I6 K2 O18 Zr1 (R-3, No. 148), temperature: 600 K
functional: r2SCAN meta-GGA
frequency at 50% cumulative lattice thermal conductivity for 100 nm grains: 41 cm-1
frequency at 90% cumulative lattice thermal conductivity for 100 nm grains: 320 cm-1